Simulation summary

## Ir3Cr2Mg (P4/mmm)
r²SCAN results
energy above hull (E_hull): 33 meV per atom
E_coh per atom: 5.28 eV per atom
N(E_F): 0.68 per eV per atom
bare linear specific-heat coefficient γ_b: 9.60 mJ/(mol K²)
density: 13.86 g cm⁻³
spin-orbit-corrected formation energy per atom: -0.265 eV per atom

## SrCuAs (P63/mmc)
GGA-PBEsol results
softest optical mode frequency at q = 0 (negative if unstable): 82.93 cm^-1
directionally averaged linear coefficient of thermal expansion (CTE) at room temperature: 14.06 ppm/°C
average Grüneisen parameter at room temperature: 1.438
Cp (300 K): 73.53 J/(mol K)
S(298.15 K): 113.37 J/(mol K)

## Ga2Au2Mg3 (Cmmm)
r²SCAN results
energy above hull (E_hull): 90 meV per atom
E_coh per atom: 2.86 eV per atom
N(E_F): 0.30 per eV per atom
bare linear specific-heat coefficient γ_b: 4.90 mJ/(mol K²)
density: 8.05 g cm⁻³
spin-orbit-corrected formation energy per atom: -0.339 eV per atom

## In2Au6Cu (P4_2/mnm)
r²SCAN results
energy above hull (E_hull): 23 meV per atom
E_coh per atom: 3.36 eV per atom
N(E_F): 0.24 per eV per atom
bare linear specific-heat coefficient γ_b: 5.04 mJ/(mol K²)
density: 15.44 g cm⁻³
spin-orbit-corrected formation energy per atom: -0.121 eV per atom

## NiHf3P (Cmcm)
PBEsol+DMFT results
electronic specific heat coefficient C_el/T: 5.735 mJ/(mol K²)

## BaMg2PtZn (I4mm)
r²SCAN results
energy above hull (E_hull): 53 meV per atom
E_coh per atom: 3.02 eV per atom
N(E_F): 0.50 per eV per atom
bare linear specific-heat coefficient γ_b: 5.85 mJ/(mol K²)
density: 6.11 g cm⁻³
spin-orbit-corrected formation energy per atom: -0.479 eV per atom

## KCo2In9 (P6/mmm)
r²SCAN results
energy above hull (E_hull): 1 meV per atom
E_coh per atom: 2.77 eV per atom
N(E_F): 0.23 per eV per atom
bare linear specific-heat coefficient γ_b: 6.5 mJ/(mol K²)
density: 7.04 g cm⁻³

## MgVN2 (R-3m), (11-20) surface, 5.8 Å film
PBEsol+DMFT results
electronic specific heat coefficient C_el/T: 9.796 mJ/(mol K²)

## MgH2P2O6·4H2O (P-1)
r2SCAN+rVV10 results
S_vib at 50 K: 21 J/(mol K)
S_vib at 100 K: 76 J/(mol K)
S_vib at 200 K: 191 J/(mol K)
S_vib at 298 K: 294 J/(mol K)
S_vib at 600 K: 543 J/(mol K)
S_vib at 1000 K: 766 J/(mol K)

## WNiSe4 (P2/c)
PBEsol+DMFT results
electronic specific heat coefficient C_el/T: 10.926 mJ/(mol K²)

## GaCuSeS (Cc)
r²SCAN results
S_vib at 50 K: 15.2 J/(mol K)
S_vib at 100 K: 45.2 J/(mol K)
S_vib at 200 K: 95.2 J/(mol K)
S_vib at 298 K: 130.4 J/(mol K)
S_vib at 600 K: 197.2 J/(mol K)
S_vib at 1000 K: 247.6 J/(mol K)

## NiMnYP2 (I-4m2)
PBEsol+DMFT results
electronic specific heat coefficient C_el/T: 18.835 mJ/(mol K²)

## α-AlAsO4
r²SCAN results
S_vib at 50 K: 9.6 J/(mol K)
S_vib at 100 K: 29.4 J/(mol K)
S_vib at 200 K: 69.6 J/(mol K)
S_vib at 298 K: 105.0 J/(mol K)
S_vib at 600 K: 186.6 J/(mol K)
S_vib at 1000 K: 256.8 J/(mol K)

## Zr2Si (I4/mcm)
r²SCAN results
S(298.15 K): 82.65 J/(mol K)

## Y4Zn3Ga (R-3m)
r²SCAN results
energy above hull (E_hull): 15 meV per atom
E_coh per atom: 3.43 eV per atom
N(E_F): 0.86 per eV per atom
bare linear specific-heat coefficient γ_b: 16.16 mJ/(mol K²)
density: 5.69 g cm⁻³

## PdCo2Ti (P4/mmm)
r²SCAN results
energy above hull (E_hull): 60 meV per atom
E_coh per atom: 4.85 eV per atom
N(E_F): 0.48 per eV per atom
bare linear specific-heat coefficient γ_b: 4.56 mJ/(mol K²)
density: 8.79 g cm⁻³

## Sn2CuSb3 (Cc)
r2SCAN, harmonic, at constant volume results
C_V(298 K) from r2SCAN harmonic phonons: 144.6 J/(mol K)

## NiBiCa2O6 (P2_1/m)
r2SCAN+U results
energy above hull (E_hull): 82 meV per atom
N(E_F): 0.12 per eV per atom
bare linear specific-heat coefficient γ_b: 2.8 mJ/(mol K²)
density: 6.03 g cm⁻³
spin-orbit-corrected formation energy per atom: -1.883 eV per atom

## L21 AlVNi2
r2SCAN, harmonic, at constant volume results
C_V(298 K) from r2SCAN harmonic phonons: 91.2 J/(mol K)

## LaSeO3F (P2_1/m)
r²SCAN results
S_vib at 50 K: 23.4 J/(mol K)
S_vib at 100 K: 61.2 J/(mol K)
S_vib at 200 K: 122.4 J/(mol K)
S_vib at 298 K: 168.0 J/(mol K)
S_vib at 600 K: 260.4 J/(mol K)
S_vib at 1000 K: 333.6 J/(mol K)

## VNi4S4 (I-42m), on the lattice of HfNi4S4
PBEsol+DMFT results
electronic specific heat coefficient C_el/T: 74.781 mJ/(mol K²)

## NbW2B4 (Immm)
r²SCAN results
energy above hull (E_hull): 8 meV per atom
E_coh per atom: 7.27 eV per atom
N(E_F): 0.30 per eV per atom
bare linear specific-heat coefficient γ_b: 5.04 mJ/(mol K²)
density: 12.14 g cm⁻³
spin-orbit-corrected formation energy per atom: -0.518 eV per atom

## NaAg2Cd4 (I4/mmm)
r²SCAN results
energy above hull (E_hull): 24 meV per atom
E_coh per atom: 1.66 eV per atom
N(E_F): 0.35 per eV per atom
bare linear specific-heat coefficient γ_b: 5.74 mJ/(mol K²)
density: 7.70 g cm⁻³

## GaCoGe(001) surface (P4/nmm), film 10.9 angstroms in thickness
PBEsol+DMFT results
electronic specific heat coefficient C_el/T: 12.294 mJ/(mol K²)